GaNbO₃ [Pca2₁, no. 29]
functional: r2SCAN meta-GGA
cell volume V: 525.2 Å³
number of atoms in the cell: 40

ScAlN₂ [P4/mmm, no. 123]
functional: PET-OMAD-S (machine-learned potential)
unit cell volume: 39.65 Å³
number of atoms in the cell: 4

W₂TeO₉ [Cmmm, no. 65]
functional: r2SCAN meta-GGA
unit-cell volume: 352.7 Å³
number of formula units Z: 2

Sr₃Fe₂SnO₉ [P3̄m1, no. 164]
functional: HSE06 hybrid DFT
volume of the conventional unit cell (15 atoms): 179.8 Å³

LuMn₂Sn₂ [I4/mmm, no. 139]
functional: GGA-PBEsol
remark: not the ground state
volume of the conventional unit cell (10 atoms): 201.7 Å³
volume per atom: 20.17 Å³

Cd₃PFI₂ [Pm, no. 6]
functional: MS-PBEl
cell volume (Z = 1): 238.8 Å³

Y₂SH₄ [R3̄m, no. 166]
functional: r2SCAN+D3(BJ)
volume of the conventional unit cell (hexagonal axes, 21 atoms): 246.1 Å³

LaAl4Si3 [R-3]
functional: r2SCAN meta-GGA
unit cell volume (hexagonal axes, Z = 6): 1008 Å³

Lu₃Ir₈B₆ [Fmmm, no. 69]
functional: r2SCAN meta-GGA
conventional cell volume (Z = 4): 904.4 Å³

LiLaZrTiO6 [P2/m]
functional: MACE-MPA-0 (machine-learned potential)
unit-cell volume: 126.9 Å³
number of formula units Z: 1
volume per atom: 12.69 Å³

Bi₂MgI₂ [R3̄m, no. 166]
functional: r2SCAN meta-GGA
unit-cell volume (hexagonal axes): 589.8 Å³
number of atoms in the cell: 15
volume per atom: 39.32 Å³

Y₂Pt₅P₂ [P4/mmm, no. 123]
functional: PET-OMat-S (machine-learned potential)
unit cell volume: 154.3 Å³
number of atoms in the cell: 9
volume per atom: 17.14 Å³